Calculated properties

At the DFT (r2SCAN) level, an interstitial H atom in SrLaPt (Pnma) (remark: in a cell of 12 atoms) shows an interstitial hydrogen binding energy of 0.64 eV and a relaxation volume Ω_rel of an interstitial hydrogen atom of 2.1 Å^3.